DFT results

Calculations on NaCa2AlSe4 in Pmn2_1, No. 31 with DFT-r2SCAN yield a largest coupling of a longitudinal thickness vibration of 1.4 %, a largest longitudinal piezoelectric strain coefficient of 4.2 pC/N, a largest longitudinal piezoelectric stress coefficient of 0.30 C/m², a largest transverse coefficient e31,f of a clamped film of 0.13 C/m², a largest longitudinal piezoelectric voltage coefficient of 45.0 mV m/N and a largest harvesting figure e31,f²/ε of 0.2 GPa.